rigid-ion Morse (force field) predicts that O6SnSr2Zr in No. 225 has a volume of the unit cell (Z = 4) of 556.5 Å³.
PET-OMat-S (machine-learned potential) gives HfP2Sc in No. 141 a unit cell volume of 291.9 Å³ and a number of formula units Z of 4.
r²SCAN predicts that La3Ni4Si4 in No. 71 has a volume of the unit cell of 406.6 Å³ and a number of atoms in the cell of 22.
vdW-DF3-opt1 gives GeLaRu in No. 129 a conventional cell volume of 129.1 Å³ and a number of atoms in the cell of 6.
MACE-MPA-0 (machine-learned potential) predicts that O3SrTi in No. 74 has a unit cell volume of 245.0 Å³ and a number of atoms in the cell of 20.
r2SCAN+rVV10 predicts that FeN2Y in No. 122 has a unit-cell volume of 208.5 Å³ and a number of formula units Z of 4.
HSE06 predicts that Ca2CuO3 in No. 71 has a volume of the conventional unit cell (Z = 2) of 149.9 Å³.
SevenNet-0+D3(BJ) (machine-learned potential) predicts that Sr6SnSiNF in F-43m has a cell volume of 1087 Å³, a number of atoms in the cell of 40 and a volume per atom of 27.18 Å³.
MACE-MPA-0+D3(BJ) (machine-learned potential) gives fluorite HfO2 a volume of the conventional unit cell (12 atoms) of 128.6 Å³ and a volume per atom of 10.72 Å³.
LDA gives CuMgSc in No. 107 a unit cell volume (Z = 2) of 106.0 Å³.
r²SCAN predicts that Al4Ga2Zn in No. 166 has a unit cell volume (hexagonal axes, Z = 3) of 336.6 Å³.
PBE gives hcp Fe in No. 194 a unit cell volume of 20.51 Å³ and a number of atoms in the cell of 2.
PET-OMAD-S (machine-learned potential) gives rutile-type O2W a unit cell volume of 65.88 Å³, a number of formula units Z of 2 and a volume per atom of 10.98 Å³.
vdW-DF2 predicts that NiSi in No. 59 (remark: doubtful: it relaxed to a cell whose proportions differ from the given one's by over 8%) has a volume of the unit cell of 50.68 Å³ and a number of formula units Z of 2.
MACE-MPA-0 (machine-learned potential) gives Ga2ScAlO6 in R3 a unit cell volume (hexagonal axes, 30 atoms) of 304.4 Å³.
PBE gives MgO3Zr in No. 161 a unit-cell volume (hexagonal axes, Z = 6) of 352.8 Å³ and a volume per atom of 11.76 Å³.
r2SCAN+rVV10 predicts that I10PdSc6 in No. 2 has a cell volume of 552.2 Å³ and a number of formula units Z of 1.
PBEsol predicts that B2NP in No. 26 has a cell volume (8 atoms) of 68.64 Å³ and a volume per atom of 8.580 Å³.
r²SCAN predicts that La2Pd2PNO2 in P4mm (remark: doubtful: this method may have relaxed the cell to another structure than the given one) has a unit cell volume of 140.1 Å³ and a number of formula units Z of 1.
r²SCAN predicts that AsNbTe3Zr3 in No. 187 has a volume of the conventional unit cell (Z = 1) of 180.8 Å³.
CHGNet 0.3.0 (machine-learned potential) gives KMoO6Os in No. 149 a unit cell volume (Z = 1) of 142.8 Å³ and a volume per atom of 15.87 Å³.
PBEsol gives ordered SnSi1.5Ge1.5C in No. 160 a volume of the unit cell (hexagonal axes, 30 atoms) of 569.6 Å³.
PBE gives L12 Pd3Sn a cell volume of 65.90 Å³ and a number of formula units Z of 1.
SevenNet-0 (machine-learned potential) predicts that AuZnAl4 in I41/amd has a conventional cell volume of 442.0 Å³ and a number of atoms in the cell of 24.
r²SCAN predicts that C4Li3Nb2Sc3 in No. 166 has a conventional cell volume (hexagonal axes) of 564.1 Å³ and a number of formula units Z of 3.
PBEsol gives Ti2N in R-3m a unit cell volume (hexagonal axes) of 110.2 Å³ and a number of formula units Z of 3.
PET-OMAD-S+D3(BJ) (machine-learned potential) predicts that CuInO8W2 in No. 3 has a unit cell volume of 136.1 Å³, a number of atoms in the cell of 12 and a volume per atom of 11.34 Å³.
SevenNet-0 (machine-learned potential) predicts that Eu2Se3Zn in No. 139 has a conventional cell volume (12 atoms) of 315.1 Å³.
PBE gives YCr4Si2 in P42/mnm a cell volume V of 200.6 Å³, a number of atoms in the cell of 14 and a volume per atom of 14.33 Å³.
r²SCAN predicts that CsS3Se2Ta3Te in No. 38 has a unit cell volume of 1143 Å³, a number of atoms in the cell of 40 and a volume per atom of 28.57 Å³.
LDA gives Hf6Cd4Tl2N3 in C2/m a unit cell volume of 508.2 Å³ and a number of atoms in the cell of 30.
PBEsol predicts that ordered MgS0.75Te0.25 in No. 160 has a unit cell volume (hexagonal axes, 24 atoms) of 598.6 Å³.